* Sr3Pd4Ga2 (space group C2/m, #12): DFT-r2SCAN formation energy -0.72 eV/atom
* Ca6NiSb2 (space group P-62m, #189): r2SCAN+rVV10 calculated least direct gap 0.21 eV, calculated band gap with spin-orbit coupling 0.06 eV
* LaCo2Ge2 (space group I4/mmm, #139): DFT-r2SCAN mean surface energy of the equilibrium shape 1.25 J/m², flatness of the equilibrium shape 1.45, elongation of the equilibrium shape 1, sphericity of the equilibrium shape 0.91, formation energy of a 5 nm particle -0.357 eV per atom
* Sr2BiVO6 (space group Cmc21, #36): DFT-r2SCAN magnetic moment 0.00 μB/atom
* Zn2CdO3 (space group Immm, #71): SCAN+rVV10 volume 10.8 Å³/atom
* InTe (space group Fm-3m, #225): DFT-r2SCAN resistivity at 300 K 25.0 μΩ cm
* KYVBr6 (space group P-31c): r2SCAN+U+rVV10 quadrupole coupling size (Br) 87.2 MHz, highest NQR line (Br) 45.2 MHz
* BaSr2As4 (space group Fdd2, #43): r2SCAN+rVV10 isochoric specific heat at 298 K 0.276 J/(g K)
* AgHg2InTe4 (space group I-42m, #121), (110)-oriented surface, terminated by a half layer of Hg2Te2, with AgInTe2 beneath: r2SCAN+rVV10 tensile surface stress averaged over directions 0.2 N/m
* W2CrAl (space group Immm, #71): DFT-r2SCAN calculated band gap with spin-orbit coupling 0.00 eV
* Cs2Cd2S3 (space group C2/m, #12): DFT-HSE06 calculated band gap 2.47 eV
* Ag(100)/YSF(10-10) interface: r2SCAN+rVV10 (remark: this method failed a lab check: work of separation) work of separation 0.481 J/m²
* ordered Sb2Se1.5S1.5 (space group Pmc21, #26), point defect Te_Sb, site 2b, x/a = 0.5, y/b = 0.21, z/c = 0.62: r2SCAN+rVV10 with HSE06 band edges zero phonon line (hole capture at charge -1) 0.84 eV, classical barrier to nonradiative capture (hole capture at charge -1) 0.02 eV
* dolomite CaMg(CO3)2: MS2 formation energy -2.20 eV/atom [measured: formation enthalpy = -2315 kJ/mol (hexagonal)]
* CsAsCl4 (space group P21): DFT-r2SCAN bulk modulus 9 GPa
* CaYIn2Te4 (space group P2/m, #10): r2SCAN+rVV10 mean Bader basin volume (Ca) 14.9 Å³, mean Bader basin volume (Y) 16.7 Å³, mean Bader basin volume (In) 25.9 Å³, mean Bader basin volume (Te) 43.4 Å³
* Ca6In5 (space group Immm, #71): DFT-r2SCAN permittivity at 633 nm (ε1) -4.4, permittivity at 633 nm (ε2) 9.5
* CaMg2Sb2 (space group P-3m1), +3% biaxial strain in the (0001) plane, other dimensions held: DFT-PBEsol mean distance to the nearest neighbour 2.987 Å, shortest distance from Ca to its first shell of neighbours 3.303 Å, longest distance from Ca to its first shell of neighbours 3.303 Å
* ScTiTaMoC4 (space group P-6m2, #187): DFT-r2SCAN volume 10.9 Å³/atom
* BeZnGe2As4 (space group I-42m): DFT-r2SCAN work of adhesion to MgO(001) by r2SCAN 0.22 J/m²
* BaCu2Al2 (space group I4/mmm, #139): DFT-r2SCAN states at the Fermi level per eV per atom of its element (Ba 5d) 0.59, states at the Fermi level per eV per atom of its element (Cu 3d) 0.089, states at the Fermi level per eV per atom of its element (Al 3p) 0.60
* SrCa3S4 (space group Cmmm), electrons: r2SCAN+SOC Seebeck coefficient at 300 K (doping 1e+18 per cm³) -502 μV/K, Seebeck coefficient at 300 K (doping 1e+19 per cm³) -306 μV/K, Seebeck coefficient at 300 K (doping 1e+20 per cm³) -130 μV/K, Seebeck coefficient at 300 K (doping 1e+21 per cm³) -33 μV/K
* ordered Ba0.5Ca0.5F (space group R-3m, #166), 300 K: DFT-r2SCAN median free path (heat carriers) 59 nm, median speed (heat carriers) 2.4 km/s, median lifetime (heat carriers) 20 ps
* La4Pd2In5 (space group P2/m): DFT-r2SCAN resistivity times mean free path along worst axis 29.0 ×10⁻¹⁶ Ω m²